With DFT (r2SCAN), we obtain for a (11-20)-oriented surface of Hf$_{2}$Ge (P-62m) a surface energy of 2.18 J/m². Calculations on SrYb$_{2}$O$_{4}$ (Pnma) with DFT (r2SCAN) yield a magnetisation of 0.24 T. Calculations on KHgScBr$_{6}$ (P-31c) with r2SCAN+rVV10 yield a calculated least direct gap of 2.54 eV and a calculated band gap with spin-orbit coupling of 2.45 eV. Calculations on Nb8In (I4/mmm) with DFT (r2SCAN) yield a permittivity at 633 nm (ε1) of -8.5 and a permittivity at 633 nm (ε2) of 26. With r2SCAN+rVV10, we obtain for Sr$_{2}$Sb (I4/mmm) a formation energy of -1.06 eV per atom. With DFT (r2SCAN), we obtain for GdPt$_{2}$Si$_{2}$ (P4/nmm) a log moment slope with log volume of 0.02 and a hydrostatic bulk modulus of 164 GPa. Calculations on InGaAlBSb$_{4}$ (P222) with hybrid DFT (HSE06) (remark: doubtful: it includes the strain energy of another functional's geometry) yield a formation energy of 0.03 eV per atom. Calculations on TiSn$_{2}$Se$_{6}$ (C2/m) with r2SCAN+rVV10 yield a formation energy of -0.68 eV per atom. With r2SCAN+rVV10 with HSE06 band edges, we obtain for F on O's site in C15H10Cl2O (P-1) (remark: further charges may be stable) a transition level above valence band (+1/0) of 1.06 eV and a transition level below conduction band (+1/0) of 1.90 eV. With DFT (r2SCAN), we obtain for Ni$_{4}$As (I4/m) a plasma frequency of 4.72 eV, a rms Fermi velocity of 3.26 ×10⁵ m/s, a resistivity times mean free path of 7.73 ×10⁻¹⁶ Ω m², a lowest plasma frequency of 4.61 eV, a highest plasma frequency of 4.77 eV and a resistivity times mean free path along best axis of 7.27 ×10⁻¹⁶ Ω m². With DFT (PBEsol), we obtain for TiCoBi (F-43m) a hole mass (harmonic mean over directions) of 0.667 m_e, a shear modulus (Hill average) of 59.85 GPa, a Young's modulus (Hill average) of 156.8 GPa, an elastic constant C11 of 247.1 GPa and an elastic constant C12 of 83.27 GPa. Calculations on AuGaTe$_{2}$ (Ibam) with r2SCAN+D3(BJ) yield a formation energy of -0.27 eV per atom.